* titanium dioxide (TiO2) (C2/m, No. 12), temperature: 300: Boltzmann equation in r2SCAN orientation-averaged phonon thermal conductivity at 300 K from r²SCAN Boltzmann transport calculations 7.00 W/(m K), minimum over directions of the r2SCAN lattice thermal conductivity (LTC) at 300 K 2.12 W/(m K), r2SCAN anisotropy ratio (max/min) of the lattice thermal conductivity κL at 300 K 4.8, r2SCAN average phonon linewidth-to-frequency ratio at 300 K 2.5 %, fraction of the phonon thermal conductivity carried by interband tunneling at 300 K (r2SCAN BTE) 9.88 %; vs measured: TiO2 (phase not stated): thermal conductivity = 8.8 W/(m K)
* MgZn2O3 (P6_3mc, No. 186), temperature: 300: Boltzmann equation in r2SCAN orientation-averaged phonon thermal conductivity at 300 K from r²SCAN Boltzmann transport calculations 35.13 W/(m K), minimum over directions of the r2SCAN lattice thermal conductivity (LTC) at 300 K 25.8 W/(m K), κL anisotropy (max/min) at 300 K from the r²SCAN phonon BTE 1.55, mean ratio of phonon line width to phonon frequency at 300 K (DFT-BTE, r2SCAN) 0.84 %, fraction of the phonon thermal conductivity carried by interband tunneling at 300 K (r2SCAN BTE) 0.48 %
* Sn3GeO8 (Cmmm), temperature: 300: Boltzmann equation in r2SCAN orientation-averaged phonon thermal conductivity at 300 K from r²SCAN Boltzmann transport calculations 29.98 W/(m K), minimum over directions of the r2SCAN lattice thermal conductivity (LTC) at 300 K 24.8 W/(m K), κL anisotropy (max/min) at 300 K from the r²SCAN phonon BTE 1.47, mean ratio of phonon line width to phonon frequency at 300 K (DFT-BTE, r2SCAN) 0.91 %, fraction of the phonon thermal conductivity carried by interband tunneling at 300 K (r2SCAN BTE) 1.24 %